DFT results

| Crystal | Symmetry | System | Method | Remark | Result |
|---|---|---|---|---|---|
| K2Au2SnS4 | P-1 | electrons | r2SCAN+SOC | - | Seebeck coefficient at 300 K and a carrier concentration of 1e+18 cm⁻³ -410 μV/K; Seebeck coefficient at 300 K and a carrier concentration of 1e+19 cm⁻³ -219 μV/K; Seebeck coefficient at 300 K and a carrier concentration of 1e+20 cm⁻³ -72 μV/K; Seebeck coefficient at 300 K and a carrier concentration of 1e+21 cm⁻³ -43 μV/K |
| MgLaAl2 | P4/mmm | - | HSE06 | - | bulk modulus 56 GPa |
| tetragonal potassium manganese antimonide (KMnSb) | No. 129 | - | r2SCAN+rVV10 | - | K 3p orbital occupancy per atom 6.0; centre of gravity of the occupied K 3p states with respect to the top of the valence band -14.71 eV; Mn 3d orbital occupancy per atom 5.5; centre of gravity of the occupied Mn 3d states with respect to the top of the valence band -3.15 eV; Sb 5s orbital occupancy per atom 1.7; centre of gravity of the occupied Sb 5s states with respect to the top of the valence band -8.93 eV |
| tetragonal calcium yttrium sulfide (CaY$_{3}$S$_{4}$) | No. 139 | - | r2SCAN | - | real part of the dielectric function at 633 nm -4.9; imaginary dielectric function ε$_{2}$(633 nm) 1.2 |
| monoclinic VW$_{2}$Al$_{8}$ intermetallic | No. 12 | - | r2SCAN | - | Fermi-level DOS projected onto V 3d orbitals (per eV per V atom) 1.11; Fermi-level DOS projected onto W 5d orbitals (per eV per W atom) 0.75; Fermi-level DOS projected onto Al 3p orbitals (per eV per Al atom) 0.11 |
| cubic Ca$_{3}$AsCl$_{3}$ | No. 221 | S$_{Cl}$ defect, in the growth that favours it most | r2SCAN+rVV10 with HSE06 band edges | further charges may be stable | formation energy at the VBM for charge state 0 1.75 eV; formation energy at the VBM for charge state -1 2.15 eV |
| monoclinic La$_{6}$GeSe$_{3}$S$_{2}$ | No. 12 | - | r2SCAN+rVV10 | - | resistivity × MFP, worst axis 29.6 ×10⁻¹⁶ Ω m² |
| tetragonal tin antimonide (Sn$_{4}$Sb) | No. 88 | - | r2SCAN | - | average volume per atom 37.4 Å^3/atom |